Calculated properties

1. Cu4Pt3Ni2 in C2/m, No. 12: r²SCAN product of resistivity and electron mean free path along the least favourable axis 14.7 ×10⁻¹⁶ Ω m², transport spin polarization 33 %
2. BiMg2Sc in P4/mmm, No. 123: r²SCAN Fermi-level DOS projected onto Sc 3d orbitals (per eV per Sc atom) 1.43, Fermi-level DOS projected onto Bi 6s orbitals (per eV per Bi atom) 0.053, Fermi-level DOS projected onto Bi 6p orbitals (per eV per Bi atom) 0.19